## NaDyS2 (R-3m, No. 166)
r2SCAN results
electron Fröhlich parameter αe: 1.89
stabilisation energy of the electron polaron: 73 meV
polaron mass for electrons: 0.80 m_e
αh: 2.27
binding energy E_pol of a hole polaron: 88 meV
polaronic hole mass: 1.5 m_e

## Cs2PbCl6 (Fm-3m, No. 225)
r2SCAN+rVV10 and r2SCAN results
electron Fröhlich parameter αe: 2.55
stabilisation energy of the electron polaron: 49 meV
polaron mass for electrons: 0.77 m_e
αh: 5.67
effective longitudinal optical phonon frequency: 19 meV